DFT results

ZnInAlSe₄ (space group I4̄) by r²SCAN+rVV10 and r²SCAN -> largest squared electromechanical coupling factor for thickness-shear vibration 1.7 %, maximum e_31,f 0.23 C m⁻², maximum piezoelectric energy-harvesting figure of merit (FOM) 0.66 GPa
ZnCoGeO₄ (space group P4₁22) by r²SCAN+U and HSE06 -> largest squared electromechanical coupling factor for thickness-shear vibration 0.0 %, maximum e_31,f 0.02 C m⁻², maximum piezoelectric energy-harvesting figure of merit (FOM) 0.01 GPa